DFT results

Au4Ga3Hf4In [P-43m, #215]; HSE06; unit cell volume 248.4 Å³; number of formula units Z 1
C14H12N2S4 [P-1, #2]; rVV10; unit-cell volume 351.5 Å³; number of formula units Z 1
wurtzite boron phosphide [P63mc, #186]; vdW-DF2; unit cell volume 50.41 Å³; number of formula units Z 2; volume per atom 12.60 Å³
DyHf4Hg5 [Cmmm]; r2SCAN; unit-cell volume (Z = 2) 440.4 Å³
MoS2Se2W [P-6m2, #187]; PBE+D3(BJ); unit cell volume 111.1 Å³; number of atoms in the cell 6; volume per atom 18.52 Å³
wurtzite-derived zinc silicon nitride; r²SCAN+D4; unit cell volume (16 atoms) 163.0 Å³; volume per atom 10.19 Å³
Hf4C3N [Pm-3m]; MACE-MPA-0 (machine-learned potential); conventional cell volume (Z = 1) 97.83 Å³
zirconium diselenide (ZrSe2) [Pca21, #29]; PBEsol; unit cell volume 268.6 Å³; number of formula units Z 4
cubic perovskite LaNiO3; PBEsol; volume of the conventional unit cell (5 atoms) 54.18 Å³
Al3Mo4O20U [P1, #1]; r²SCAN+U; unit cell volume (Z = 2) 834.4 Å³
TaNb3Co4P4 [Pm]; r2SCAN; unit cell volume 150.6 Å³; number of formula units Z 1
PbPdTe [P213, #198]; r²SCAN+rVV10; unit cell volume (Z = 4) 295.3 Å³; volume per atom 24.61 Å³